Simulation summary

manganese(II,III) oxide (space group I41/amd) by r²SCAN (remark: not the ground state) -> total spin moment per formula unit 13.00 μB
Fe2 Pt1 Ti1 (space group P4/mmm) by r²SCAN -> total spin moment per formula unit 3.8 μB
cesium hexachlororuthenate(IV) (space group I4/mmm) by r2SCAN+rVV10 -> total spin moment per formula unit 0.00 μB
Ag1 Ga1 P4 Si2 (space group I-42m) by HSEsol -> total spin moment per formula unit 0.00 μB
β-Na2ThF6 by r2SCAN+rVV10 -> total spin moment per formula unit 0.00 μB
Cs1 Mo3 Na2 O6 (space group P-3m1) by r2SCAN+U -> total spin moment per formula unit 0.00 μB
KSn3As3 (space group Pnma) by r2SCAN+rVV10 -> total spin moment per formula unit 0.00 μB
Fe1 Mn1 Pt2 (space group Cmmm) by PBEsol (remark: other calculations of this phase find no net moment) -> total spin moment per formula unit 6.46 μB
Na7Ba14CaN6 (space group R-3c) by r2SCAN+rVV10 -> total spin moment per formula unit 0.39 μB
Fe2 Ge2 Hf1 (space group Pbcm) by r²SCAN -> total spin moment per formula unit 0.00 μB
Ir1 Sb1 Te4 (space group P-3m1) by r2SCAN+rVV10 -> total spin moment per formula unit 0.00 μB
I6 Li2 Pa1 (space group Pnma) by r2SCAN+rVV10 (remark: the magnetic order is undecided) -> total spin moment per formula unit 1.00 μB